According to r2SCAN meta-GGA, orthorhombic TaSi [Cmmm] has a cell volume (Z = 2) of 62.31 Å³.